DFT results

CsPu(AsO4)2 (P-3) / r2SCAN meta-GGA / saturation magnetization 0.16 T
In3La3Zn (#12) / r2SCAN meta-GGA / saturation magnetization 0.024 T / spin polarization at EF 38 %
BaFeO10Si4 (#129) / r2SCAN+U / saturation magnetization 0.20 T
TiNi4Pt3 (I4/mmm) / r2SCAN meta-GGA / saturation magnetization 0.088 T / spin polarization at EF -37 %
Ag3Ir2LiO6 (#12) / r2SCAN meta-GGA / saturation magnetization 0.15 T / spin polarization at EF -100 %
Ca8NiZn2 (#12) / r2SCAN meta-GGA / saturation magnetization 0.009 T / spin polarization at EF -2 %
Cl6Ga2I2Mn (#12) / r2SCAN+U+rVV10 / saturation magnetization 0.18 T
F6LiV2 (#136) / r2SCAN+U / saturation magnetization 0.58 T / spin polarization at EF 100 %
AlFeMn (#107) / r2SCAN meta-GGA / saturation magnetization 1.69 T / spin polarization at EF -67 %
Ag3Br2F6U (#12) / r2SCAN+U / saturation magnetization 0.048 T
BaCr2FeO8 (#12) / r2SCAN+U / saturation magnetization 0.26 T
ordered SrIn0.5Ga0.5 (#11) / r2SCAN meta-GGA / saturation magnetization 0.001 T / spin polarization at EF -3 %
Li2Mo2NpO10 (#2) / r2SCAN meta-GGA / saturation magnetization 0.052 T
Ca6RhSb2 (#189) / r2SCAN+rVV10 / saturation magnetization 0.076 T / spin polarization at EF -68 %
Hf3IrMn2 (#123) / r2SCAN meta-GGA / saturation magnetization 0.078 T / spin polarization at EF -68 %
Ba2NiCuSb2 (P-6m2) / r2SCAN+rVV10 / saturation magnetization 0.009 T / spin polarization at EF -43 %